Calculated properties

Calculations on NbRh$_2$Zn (I4/mmm) with PBEsol yield a conventional cell volume of 114.5 Å³ and a number of atoms in the cell of 8.
With HISS, we obtain for RhP (P63/mmc) a volume of the unit cell of 56.10 Å³ and a number of formula units Z of 2.
With r2SCAN, we obtain for CsTlCaBrI$_3$ (Imm2) a unit-cell volume of 638.1 Å³, a number of atoms in the cell of 14 and a volume per atom of 45.58 Å³.
Calculations on BaPdSi$_3$ (I4mm) with mBEEF yield a unit cell volume (Z = 2) of 196.4 Å³.